DFT results

Calculations on defect chalcopyrite zinc indium telluride with r2SCAN+rVV10 yield a cell volume V of 467.7 Å³ and a number of atoms in the cell of 14.